r2SCAN+SOC run on hexagonal Ti2CrB6 in P6/mmm finished: local orbital moment on Ti for spin quantisation along the c axis = 0.007 μB, orbital magnetic moment of titanium with spins along the a axis = 0.004 μB
r2SCAN+SOC run on CuMoTeO6 in P-421m finished: local orbital moment on Cu for spin quantisation along the c axis = 0.100 μB, orbital magnetic moment of copper with spins along the a axis = 0.051 μB
r2SCAN+SOC run on monoclinic CrB2O4 in C2/c finished: orbital moment μ_L of Cr for spins parallel to [0.48 0 1] = -0.027 μB, Cr orbital magnetic moment (spin quantization axis along b) = -0.027 μB
r2SCAN+SOC run on tetragonal VCo2Rh in P4/mmm finished: local orbital moment on V for spin quantisation along the c axis = -0.016 μB, local orbital moment on Co for spin quantisation along the c axis = 0.069 μB, local orbital moment on Rh for spin quantisation along the c axis = 0.016 μB, orbital magnetic moment of vanadium with spins along the a axis = -0.017 μB, orbital magnetic moment of cobalt with spins along the a axis = 0.061 μB
r2SCAN+SOC run on Fe6NiPd5 in Immm finished: orbital magnetic moment of nickel with spins along the a axis = 0.048 μB
r2SCAN+SOC run on triclinic C24H24Cl6Cu2N4O8 in P-1 finished: orbital magnetic moment of copper with spins along [4 3 −4] = 0.025 μB, orbital moment μ_L of Cu for spins parallel to [−0.71 1 0.06] = 0.026 μB
r2SCAN+SOC run on monoclinic LaCoAsO6 in C2 finished: orbital moment μ_L of Co for spins parallel to [1 0 −0.69] = 0.005 μB, Co orbital magnetic moment (spin quantization axis along b) = 0.037 μB
r2SCAN+SOC run on Y3Fe2Ge3 in Cmcm finished: Fe orbital magnetic moment (spin quantization axis along b) = 0.065 μB, local orbital moment on Fe for spin quantisation along the c axis = 0.064 μB
r2SCAN+SOC run on ZrMnGe in P4/nmm finished: local orbital moment on Zr for spin quantisation along the c axis = 0.001 μB
r2SCAN+SOC run on CrTh2N3 in Immm finished: orbital moment μ_L of Cr for spins parallel to [−0.02 1 0] = -0.037 μB, local orbital moment on Cr for spin quantisation along the c axis = -0.024 μB
r2SCAN+SOC run on LaCrSnO6 in P-31c finished: local orbital moment on Cr for spin quantisation along the c axis = -0.008 μB, orbital magnetic moment of chromium with spins along [1 −1 0] = -0.029 μB
r2SCAN+SOC run on half-Heusler TiFeSb finished: orbital magnetic moment of titanium with spins along the a axis = -0.012 μB, orbital magnetic moment of iron with spins along the a axis = 0.050 μB
r2SCAN+SOC run on rhombohedral FePt4 in R-3m finished: local orbital moment on Fe for spin quantisation along the c axis = 0.073 μB
r2SCAN+SOC run on orthorhombic K2InCrF6 in Pmmn finished: local orbital moment on Cr for spin quantisation along the c axis = -0.026 μB, Cr orbital magnetic moment (spin quantization axis along b) = -0.026 μB
r2SCAN+SOC run on triclinic C10H10CuN2O4 in P-1 finished: orbital moment μ_L of Cu for spins parallel to [1 0.39 0.59] = 0.025 μB, orbital moment μ_L of Cu for spins parallel to [−0.51 1 0.15] = 0.025 μB
r2SCAN+SOC run on orthorhombic VCrFe2 in Cmm2 finished: orbital magnetic moment of vanadium with spins along the a axis = -0.008 μB, orbital magnetic moment of chromium with spins along the a axis = -0.005 μB, V orbital magnetic moment (spin quantization axis along b) = -0.011 μB, Cr orbital magnetic moment (spin quantization axis along b) = -0.003 μB
r2SCAN+SOC run on tetragonal YScFe4B4 in P4/mmm finished: local orbital moment on Y for spin quantisation along the c axis = 0.000 μB, local orbital moment on Fe for spin quantisation along the c axis = 0.037 μB
r2SCAN+SOC run on tetragonal LaFe4Ga8 in I4/mmm finished: local orbital moment on Fe for spin quantisation along the c axis = 0.067 μB, Fe orbital magnetic moment (spin quantization axis along b) = 0.055 μB
r2SCAN+SOC run on orthorhombic ScCoCu in Imma finished: orbital magnetic moment of scandium with spins along the a axis = -0.002 μB, orbital magnetic moment of cobalt with spins along the a axis = 0.067 μB, local orbital moment on Co for spin quantisation along the c axis = 0.058 μB
r2SCAN+SOC run on Ni3VSe3S in R3m finished: local orbital moment on Ni for spin quantisation along the c axis = 0.051 μB, local orbital moment on V for spin quantisation along the c axis = -0.007 μB, orbital magnetic moment of nickel with spins along the a axis = 0.053 μB, orbital magnetic moment of vanadium with spins along the a axis = -0.003 μB